At the r2SCAN, harmonic level, CsCl-type ScCo shows a top of the phonon spectrum by r2SCAN of 314 cm⁻¹, a lowest phonon among the waves that double the cell (negative if imaginary) by r2SCAN of 143 cm⁻¹, a ratio of the lowest phonon gap's upper edge to its lower (1 if there is no gap) by r2SCAN of 1 and a harmonic heat capacity per volume at 298 K by r2SCAN of 2.485 MJ/(m³·K).
At the r2SCAN, harmonic level, Ga5 Ru6 Ti1 (Cmmm, no. 65) shows a top of the phonon spectrum by r2SCAN of 275 cm⁻¹, a lowest phonon among the waves that double the cell (negative if imaginary) by r2SCAN of 65 cm⁻¹, a ratio of the lowest phonon gap's upper edge to its lower (1 if there is no gap) by r2SCAN of 1 and a harmonic heat capacity per volume at 298 K by r2SCAN of 2.84 MJ/(m³·K).